First-principles data

r2SCAN+U+rVV10 gives β-TiBr3 in P63/mcm (at 300 K) an a-axis lattice thermal conductivity of a single 100 nm grain of 0.58 W/m·K, a b-axis lattice thermal conductivity of a single 100 nm grain of 0.58 W/m·K and a lattice thermal conductivity along the c axis within a single 100 nm grain of 7.7 W/m·K.